Cu$_2$Sn$_3$GeTe$_6$ (space group C2/m, monoclinic) | GGA-PBEsol | DOS within ~0.4 eV of E$_F$ 0.356 states/eV per atom
ScZrZnAl intermetallic (space group P4mm, tetragonal) | r²SCAN | Zr NQCC (absolute value) 7.10 MHz | highest Zr NQR frequency 2.13 MHz | main component V$_{zz}$ of the EFG tensor at Zn 2.03 ×10²¹ V/m² | asymmetry parameter η of the Zn EFG tensor 0.00 | Zn NQCC (absolute value) 5.98 MHz | highest Zn NQR frequency 1.79 MHz
SrAg$_3$In$_3$ intermetallic (space group Pmmn, orthorhombic) | r²SCAN | volume-specific absorption cross-section σ$_{abs}$/V of a small sphere in H₂O (400–700 nm) 18 μm²/μm³ | volume-specific absorption cross-section σ$_{abs}$/V of a small sphere in H₂O (700–1350 nm) 3.6 μm²/μm³
Be2CdS2Se (space group Cmc21) | HSE | atomic volume 18.2 Å3/atom
Mn$_3$Co$_4$Si (manganese cobalt silicide) (space group R$\bar{3}$m, rhombohedral) | r²SCAN | maximum atomic magnetic moment μ$_{max}$ 3.12 μB | magnetization 1.69 T | magnitude of the spin polarization at the Fermi level 100 % | FM stabilisation energy against the most favourable competing order 23 meV per magnetic atom
CoV$_2$S$_4$ (cobalt vanadium sulfide) (space group C2/m, monoclinic) | r²SCAN | elastic stiffness C46 2.9 GPa
ScAlGe (scandium aluminum germanide) (space group P$\bar{6}$2m, hexagonal) | LDA (remark: doubtful: it includes the strain energy of another functional's geometry) | ΔH$_f$ -0.60 eV/atom
Ba$_2$InGa$_2$As$_4$ (barium indium gallium arsenide) (space group C2/m, monoclinic) | r²SCAN+rVV10 | elastic stiffness C11 66.1 GPa | elastic stiffness C12 44.7 GPa | elastic stiffness C13 27.9 GPa | elastic stiffness C22 75.0 GPa | elastic stiffness C23 34.7 GPa | elastic stiffness C33 83.3 GPa
FrHgCmSe$_3$ (space group Cmcm, orthorhombic) | r²SCAN+rVV10 | total magnetization 0.00 μB per formula unit
Cs3AlO3 (space group P21/c), at 300 K | r²SCAN | 50% quantile of the κ$_L$-weighted phonon frequency distribution for a 100 nm grain size 29 cm^-1 | 90% quantile of the κ$_L$-weighted phonon frequency distribution for a 100 nm grain size 309 cm^-1
ZrO2 (space group Pca21), electrons | PBEsol on HSE06 bands+SOC | phonon cutoff energy 99 meV
monoclinic lanthanum vanadate, $\mathrm{Ti_{V}}$, 1 in 4 | HSE | a-axis length 6.795 Å | lattice constant b 7.217 Å | lattice constant c 8.411 Å | average bond length at the dopant site (4 nearest neighbors) 1.820 Å | relative change in mean atomic volume 1.591 %